Calculated properties

crystal & space group & system & method & remark & result \\
\hline
V$_{2}$PdLi & No. 123 & - & MS1 & doubtful & average band velocity magnitude at E$_{F}$ 3.014 10⁵ m/s \\
In$_{2}$CuSb & No. 38 & - & HSE & - & average band velocity magnitude at E$_{F}$ 8.034 10⁵ m/s \\
TiSe$_{2}$ & No. 166 & +2.4% (0001) biaxial strain & LDA & - & average band velocity magnitude at E$_{F}$ 3.269 10⁵ m/s \\
ScPt2In & P4/mmm & - & MS-PBEl & doubtful & average band velocity magnitude at E$_{F}$ 6.148 10⁵ m/s \\
InGa & No. 227 & - & LDA & doubtful & average band velocity magnitude at E$_{F}$ 9.685 10⁵ m/s \\
Sr$_{2}$AgCu & No. 160 & - & rSCAN & doubtful & average band velocity magnitude at E$_{F}$ 4.830 10⁵ m/s \\
Ti$_{2}$Rh & No. 139 & -1.2% (001) biaxial strain & r²SCAN & - & average band velocity magnitude at E$_{F}$ 4.557 10⁵ m/s; energy difference ΔE with respect to the unstrained lattice 4.237 meV per atom; average in-plane stress (σ$_{xx}$ + σ$_{yy}$)/2 (tensile > 0) -3.694 GPa \\
L12 FePd$_{3}$ & - & - & WC & doubtful & average band velocity magnitude at E$_{F}$ 3.031 10⁵ m/s \\
ZrS & No. 129 & +1.6% biaxial strain in (110), no Poisson relaxation & TM & doubtful & average band velocity magnitude at E$_{F}$ 4.433 10⁵ m/s \\
Zn$_{2}$Al & No. 71 & - & GGA-PBEsol & doubtful & average band velocity magnitude at E$_{F}$ 12.79 10⁵ m/s \\
TiAl3 & Pmmm & - & HSEsol & doubtful & average band velocity magnitude at E$_{F}$ 5.877 10⁵ m/s \\
Ta$_{2}$AgAl & No. 139 & - & r²SCAN & doubtful & average band velocity magnitude at E$_{F}$ 4.604 10⁵ m/s; c-axis unscreened plasma energy 3.709 eV \\